Calculated properties

| Compound | Symmetry | System | Theory | Result |
|---|---|---|---|---|
| wurtz-stannite Cu₂MgSiS₄ | - | wavelength: 589 | HSE06 with independent particles, at long wavelengths | static refractive index (HSE06, independent-particle approximation) 2.31; static-limit birefringence Δn(0) at the HSE06 independent-particle level 0.047 |
| HgZn2Se3 | Cc | - | Boltzmann equation in r2SCAN+rVV10 | off-diagonal share of the lattice thermal conductivity at room temperature from r2SCAN Boltzmann transport 9.87 %; r2SCAN BTE mode-averaged phonon linewidth normalized by frequency at room temperature 3.39 % |